Compound, Space group, Theory, Result
Li2PtAl, F-43m, PET-MAD-S 1.6 (machine-learned potential), conventional cell volume (Z = 4) 217.5 Å³
TiNbTa4C6, C2/m, HSE06, unit cell volume (Z = 2) 260.4 Å³
Cu2STe, P-4m2, MACE-MPA-0 (machine-learned potential), volume of the conventional unit cell 85.48 Å³; number of formula units Z 1
SnZnSeTe, Pm, r2SCAN, volume of the unit cell 123.0 Å³; number of formula units Z 1
CuPd3Se6, R3, r2SCAN, unit cell volume (hexagonal axes) 601.2 Å³; number of formula units Z 3; volume per atom 20.04 Å³
Ta2IrO6, P-3m1, LDA, volume of the unit cell (9 atoms) 90.11 Å³
HfZr2N4, Imma, revPBE, volume of the conventional unit cell 385.7 Å³; number of atoms in the cell 28
hcp ruthenium, P6_3/mmc, PBE, unit-cell volume (2 atoms) 27.31 Å³; volume per atom 13.66 Å³
Zr5N4, I4/m, r2SCAN, conventional cell volume (18 atoms) 242.3 Å³
Ga3AlPBi3, Cm, AM05, conventional cell volume (Z = 2) 466.3 Å³; volume per atom 29.15 Å³
KAgIrF7, C2/c, r2SCAN, volume of the conventional unit cell (40 atoms) 684.4 Å³
La3Co2Ni4, C2/m, PBEsol, conventional cell volume 328.6 Å³; number of atoms in the cell 18; volume per atom 18.25 Å³
scandium(III) telluride, R-3, r2SCAN, volume of the unit cell (hexagonal axes) 917.5 Å³; number of atoms in the cell 30; volume per atom 30.58 Å³
In4SbAs2P, P-42m, PBEsol, unit cell volume 232.3 Å³; number of formula units Z 1
Pr2Ti3O8I2, Pbcn, r2SCAN, unit-cell volume 1030 Å³; number of atoms in the cell 60
Ta4PBr, P4mm, vdW-DF-cx, unit cell volume 111.0 Å³; number of atoms in the cell 6
CsAuHgTe2, Cmme, rev-vdW-DF2, volume of the unit cell 757.4 Å³; number of formula units Z 4
CaCoNiSn2, I-4m2, r2SCAN, cell volume (Z = 2) 204.2 Å³
Li2ZrTeO6, R3, LDA, "cell volume (hexagonal axes, 30 atoms) 310.4 Å³"
WRu8, I4/mmm, MACE-MPA-0 (machine-learned potential), unit cell volume (Z = 2) 257.1 Å³
Ba6RhN2Br3, C2/m, r²SCAN+rVV10, unit-cell volume 729.1 Å³; number of atoms in the cell 24; volume per atom 30.38 Å³
Mg5In6Al, Immm, PBEsol, conventional cell volume (24 atoms) 533.5 Å³
A15 Mo3Pt, Pm-3n, EAM (force field), volume of the unit cell 128.3 Å³; number of formula units Z 2
BaCaBeSb2, Cmc2_1, SevenNet-0 (machine-learned potential), cell volume 608.8 Å³; number of atoms in the cell 20; volume per atom 30.44 Å³
ScAlGe, Cmcm, r²SCAN+rVV10, volume of the unit cell (Z = 4) 212.9 Å³; volume per atom 17.74 Å³
ZrTi2N3, P-3m1, r2SCAN, volume of the conventional unit cell 62.28 Å³; number of atoms in the cell 6
B3P2As, Imm2, GFN1-xTB (tight binding), unit-cell volume (12 atoms) 148.0 Å³
Nb4Co3Ni3Ga2, Pm, HSE06, unit cell volume (Z = 1) 156.3 Å³
Cd2TeSO8, P-4m2, SevenNet-l3i5 (machine-learned potential), unit cell volume (12 atoms) 339.0 Å³
calcite-type vanadium borate, -, BLYP, "conventional cell volume (hexagonal axes, Z = 6) 281.4 Å³"
Ti8CoNi3, C2/m, MACE-MPA-0 (machine-learned potential), conventional cell volume 352.6 Å³; number of formula units Z 2
HfGe, Fm-3m, PBEsol, cell volume (Z = 4) 155.7 Å³